DFT results

Formula & Space group & Method & Remark & Result \\
\hline
monoclinic Ca$_{16}$RuSi$_{7}$O$_{32}$ & Cm & r2SCAN meta-GGA & - & magnetic moment per formula unit 0.00 μB \\
VAlSe3 & R32 & LAK & another spin order may be lower & total magnetic moment 2.00 μB/formula unit \\
monoclinic Na$_{2}$UPuSe$_{4}$ & P2/m & r2SCAN+rVV10 & - & magnetic moment 8.0 μB per formula unit \\
orthorhombic CuTa$_{3}$O$_{8}$ & Pmma & r2SCANh & - & net magnetic moment 0.00 μB per formula unit \\
Cr2N & P-31m & r2SCAN0 & in its own antiferromagnetic order & total magnetic moment 0.00 μB per formula unit \\
cubic Mn$_{3}$Pb & Fm$\bar{3}$m & r2SCAN meta-GGA & not the ground state & magnetic moment per formula unit 11.67 μB \\
monoclinic VNbAs$_{2}$Cl$_{2}$ & P2/m & HSEsol & - & net moment per formula unit 0.00 μB \\
monoclinic Mg$_{2}$MnIn$_{3}$S$_{8}$ & C2/m & r2SCAN meta-GGA & - & magnetic moment 4.00 μB/formula unit \\
cesium zinc antimonide CsZn₄Sb₃ & R-3m & r2SCAN meta-GGA & - & total spin moment 0.00 μB per formula unit \\
tetragonal W$_{25}$CuSi$_{49}$ & I4mm & r2SCAN meta-GGA & - & total magnetic moment per formula unit 0.00 Bohr magnetons \\
monoclinic LaMnTeO$_{6}$ & Cc & r2SCAN meta-GGA & another spin order may be lower & total magnetic moment 4.00 μB/formula unit \\
tetragonal Sr$_{2}$CoN$_{2}$ & I4/mmm & r2SCAN+rVV10 & - & net magnetic moment 0.00 μB per formula unit \\